First-principles data

## amorphous 57.5Al2O3·42.5MgO
r²SCAN results
remark: a learned potential made the glass
static relative permittivity: 8.040

## Rb2PdP2 [Cmcm, #63]
r2SCAN+rVV10 shifted to the HSE06 gap results
calculated optical absorption onset relative to Eg: 0.58 eV
direct absorption onset at α = 10 μm⁻¹: 2.40 eV
absorption coefficient at 589 nm from direct transitions: 0.10 per μm
limiting efficiency of a 0.5-micrometre-thick solar cell based on the direct absorption spectrum: 12.4 %

## ScPt2Ga [P6_3/mmc, #194]
PET-OMat-S (machine-learned potential) results
remark: without LO-TO splitting
highest Γ-point phonon frequency: 211 cm^-1

## Ag2CdSiTeSe3 [Cm, #8], substitutional F impurity at the Te site (F_Te), Δμ at the growth limit of lowest defect ΔHf
r2SCAN+rVV10 with HSE06 band edges results
E_f(q = +1, EF = E_VBM): 0.57 eV
E_f(q = 0, EF = E_VBM): 1.76 eV
E_f(q = -1, EF = E_VBM): 3.38 eV

## Fe4Co [R-3m, #166]
r2SCAN + spin-orbit coupling results
orbital moment per Co atom (M ∥ c): 0.064 μB
orbital moment of Co for a-axis magnetisation: 0.064 μB

## Ni8Sn [I4/mmm, #139]
GGA-PBEsol results
bulk modulus B0: 210 GPa

## Cd4SeS3 [P-43m, #215]
r²SCAN results
bulk modulus B0: 58 GPa

## TiNb4 [R-3m]
MACE-MPA-0 (machine-learned potential) results
min. optical phonon freq. at Γ (imag. as negative): 126.0 cm^-1

## La4InGa3O12 [P-1, #2]
MACE-MPA-0 (machine-learned potential) results
formation energy: -2.79 eV/atom

## Y3PtSn2 [Pnma, #62]
r²SCAN results
calculated fundamental gap including spin–orbit effects: 0.00 eV

## Ca2In3Sn3 [Pmmm, #47]
r²SCAN results
bulk modulus B0: 46 GPa

## Tl2VCl4 [I4/mmm]
r2SCAN+U+rVV10 results
electric field gradient Vzz at Tl: -3.43 ×10²¹ V/m²
EFG asymmetry (Tl): 0.00
electric field gradient Vzz at V: -1.04 ×10²¹ V/m²
EFG asymmetry (V): 0.00
magnitude of the V quadrupole coupling constant: 1.30 MHz
maximum vanadium nuclear quadrupole resonance (NQR) frequency: 0.279 MHz

## LaBiS3 [P21/m], electrons
r2SCAN + spin-orbit coupling results
remark: The undoped crystal's own electrons and holes change the coefficient by 10 μV/K or more up to 10¹⁸ per cm³ at 900 K, and the second set's often at heavier doping and lower temperature too. Those values hang on the gap, and on giving electrons and holes the same relaxation time. r2SCAN usually makes a gap too narrow. HSE06 gives these bands a gap of 1.32 eV
900 K Seebeck coefficient when doped to 1e+18 carriers per cubic centimeter: -539 μV/K
900 K Seebeck coefficient when doped to 1e+19 carriers per cubic centimeter: -403 μV/K
900 K Seebeck coefficient when doped to 1e+20 carriers per cubic centimeter: -216 μV/K
900 K Seebeck coefficient when doped to 1e+21 carriers per cubic centimeter: -68 μV/K

## ZrCo5Ga7 [Imm2]
r2SCAN + spin-orbit coupling results
spin magnetisation: 0.43 T

## MnRh2Al3 [P4/mmm, #123]
GGA-PBEsol results
cell volume per atom: 12.9 Å³ per atom

## Mg3Ru2Ga3 [P-62m, #189]
r²SCAN results
number of electrons per f.u. not assigned to any atom: 0.39